Simulation summary

crystal, symmetry, method, result
Sc3Co4Pd2In3, I4/mmm, r²SCAN, unit-cell volume (24 atoms) 384.7 Å³
Ta2SrBa3O9, P-3m1, GGA-PBEsol, unit-cell volume 230.4 Å³; number of formula units Z 1; volume per atom 15.36 Å³
VCu2Te4, P-42m, r2SCAN+D3(BJ), unit-cell volume 192.1 Å³; number of formula units Z 1
Mg2TlAlI8, Cmmm, PET-MAD-S 1.6 (machine-learned potential), unit-cell volume 916.2 Å³; number of formula units Z 2
LaC6, P63/mmc, MACE-MPA-0 (machine-learned potential), unit-cell volume (Z = 2) 151.4 Å³; volume per atom 10.82 Å³
FeIr3, P4/mmm, HSE, unit-cell volume 55.20 Å³; number of formula units Z 1
VTaCdO6, P-1, GGA-PBEsol, unit-cell volume (Z = 2) 225.5 Å³
MgSbF5, P21/c, r²SCAN, unit-cell volume 383.6 Å³; number of formula units Z 4
AgCsO, I4/mmm, DFT-LDA, unit-cell volume (24 atoms) 604.3 Å³
Y4N2STe2, C2/m, r²SCAN, unit-cell volume 437.1 Å³; number of atoms in the cell 18
Mg6GaGe2, Immm, r²SCAN, unit-cell volume (Z = 2) 392.8 Å³
GaInS, P3m1, r2SCAN+rVV10, unit-cell volume 64.50 Å³; number of formula units Z 1